First-principles data

SevenNet-l3i5 (machine-learned potential) run on monoclinic AlInGa4N6 [Cm, monoclinic] finished: cell volume (24 atoms) = 292.2 Å³, volume per atom = 12.18 Å³
BEEF-vdW run on trigonal Na2CdSTe [P3m1, trigonal] finished: cell volume = 136.7 Å³, number of formula units Z = 1, volume per atom = 27.33 Å³
r2SCAN run on rhombohedral NaBa3NbO6 [R-3c, rhombohedral] finished: cell volume (hexagonal axes, 66 atoms) = 1094 Å³
r2SCAN run on La2Ni3RuAs4 [P-4m2] finished: cell volume = 173.7 Å³, number of atoms in the cell = 10, volume per atom = 17.37 Å³
r2SCAN run on Ni4Si3B [Pm] finished: cell volume = 88.00 Å³, number of formula units Z = 1, volume per atom = 11.00 Å³
r2SCAN run on Cs2Hg3S4 [Ibam] finished: cell volume = 1090 Å³, number of atoms in the cell = 36
r2SCAN run on monoclinic NaTh2S3 [C2/m, monoclinic] finished: cell volume = 557.0 Å³, number of formula units Z = 4, volume per atom = 23.21 Å³
r2SCAN run on Li3Ag3P2S8 [P1] finished: cell volume = 327.8 Å³, number of atoms in the cell = 16
r2SCAN run on orthorhombic FeNi2Au [Immm, orthorhombic] finished: cell volume = 1836 Å³, number of formula units Z = 36
PBE run on LaPtAuSn [F-43m] finished: cell volume (Z = 4) = 366.9 Å³
r2SCAN run on triclinic CaY2Pd3 [P-1, triclinic] finished: cell volume (Z = 2) = 280.4 Å³
PBE run on tetragonal DyIr4B4 [P4_2/n, tetragonal] finished: cell volume (18 atoms) = 231.7 Å³